Computed values

We ran r2SCAN meta-GGA on Cu2SiSe2S (Cmc21) and found that its volume is 19 Å3/atom.
When LiMnGaF6 (P-31c) is calculated with r2SCAN+U, the antiferromagnetic-to-paramagnetic transition temperature is 1.8 K, the mean-field transition temperature T_MF is 2.4 K, the paramagnetic Curie–Weiss temperature is -3.0 K, the magnon bandwidth is 0.28 meV, the maximum magnon velocity v_max is 0.19 km s⁻¹ and the minimum magnon velocity v_min is 0.12 km s⁻¹.
When SrNi3Ge2 (strontium nickel germanide) (P63/mmc) is calculated with r2SCAN meta-GGA, the elastic shear modulus is 38.6 GPa, the E-modulus is 103 GPa, the Poisson ratio is 0.33, the mass per unit volume is 6.83 g/cm3, the K is 97.4 GPa and the A^U is 0.92.
We ran r2SCAN meta-GGA on the Sc-Hf-Fe compound ScHf2Fe (Cmcm) and found that its plasma frequency is 2.16 eV, its rms band velocity at the Fermi level is 1.98 ×10⁵ m/s, its ρ_0λ product is 22.6 ×10⁻¹⁶ Ω m², its lowest free-carrier plasma energy is 1.35 eV, its ω_p,max is 3.18 eV and its best-axis ρλ is 11.2 ×10⁻¹⁶ Ω m².